Calculated properties

Pm₆ZnSi₂S₁₄ in No. 143 | r2SCAN | density of states effective mass for electrons 1.3 m_0 | NC (300 K) 3.7e+19 cm⁻³ | energy of the next conduction band above the lowest one 0.52 eV | effective mass of a hole (m*h) 3.0 m_0 | valence band DOS mass 5.7 m_0 | effective density of states in the valence band at 300 K 3.4e+20 cm⁻³
Sr4Ni3C5 in C2/m, (401) surface, no spin | r2SCAN | vacuum work function 2.63 eV
LiTlSiF₆ in No. 149 | r2SCAN | calculated direct gap Eg^dir 5.77 eV | calculated band gap in the presence of spin-orbit coupling 5.29 eV
Y₂Cu₂O₅ in No. 62, calculated at 600 K | r2SCAN | κL 3.4 W/mK | phonon thermal conductivity of the isotopically pure crystal 3.4 W/mK | polycrystalline lattice thermal conductivity (100 nm grain size) 2.4 W/mK | lattice thermal diffusivity (D_lat) 1.2 mm²/s | isochoric volumetric heat capacity 2.84 MJ/(m³ K) | heat-capacity-weighted anharmonic linewidth (% of frequency) 5.7